1. Ruddlesden-Popper Ba2O4Zr, N substitutional on O, 4c site (0, 0.5, 0): HSE06 transition level ε(3+/2+) measured from the VBM 0.98 eV, transition level ε(3+/2+) measured down from the CBM 3.62 eV, transition level ε(2+/1+) measured from the VBM 1.56 eV, transition level ε(2+/1+) measured down from the CBM 3.04 eV, transition level ε(1+/0) measured from the VBM 1.64 eV, transition level ε(1+/0) measured down from the CBM 2.96 eV
2. melt-quenched amorphous tin-oxygen (33.3 at.% Sn and 66.7 at.% O), Ge substitutional on Sn, arithmetic mean over sites: HSE06 (remark: this method failed its lab check; a learned potential made the glass; the carrier often lies away from the defect) transition level ε(1+/0) measured from the VBM 0.89 eV, transition level ε(1+/0) measured down from the CBM 1.42 eV
3. KF·2H2O (Pmc2_1, No. 26), K vacancy defect: HSE06 (remark: further charges may be stable) transition level ε(0/1−) measured from the VBM 1.20 eV, transition level ε(0/1−) measured down from the CBM 6.07 eV
4. B1 MgO, Na substitutional on Mg neighboring a N substitutional on O: PBE0 transition level ε(3+/0) measured from the VBM 1.18 eV, transition level ε(0/1−) measured from the VBM 2.00 eV, transition level ε(1−/2−) measured from the VBM 3.90 eV
5. Te3Y2 (R-3m, No. 166), Y vacancy defect: HSE06 transition level ε(1+/2−) measured from the VBM 0.79 eV, transition level ε(1+/2−) measured down from the CBM 0.72 eV, transition level ε(2−/3−) measured from the VBM 0.92 eV, transition level ε(2−/3−) measured down from the CBM 0.59 eV
6. AsBe2Ge2P3 (C2, No. 5), vanadium substitutional on Ge: HSE06 transition level ε(0/1−) measured from the VBM 0.35 eV, transition level ε(0/1−) measured down from the CBM 1.13 eV
7. AgCuHgS4Si (I-4, No. 82), P substitutional on Si: r2SCAN with HSE06 band edges transition level ε(1+/0) measured from the VBM 1.45 eV, transition level ε(1+/0) measured down from the CBM 0.01 eV
8. Ruddlesden-Popper Sr2SnO4 (I4/mmm), Sb on Sn's site: DD-RSH-CAM transition level ε(1+/1−) measured from the VBM 5.35 eV, transition level ε(1+/1−) measured down from the CBM 0.68 eV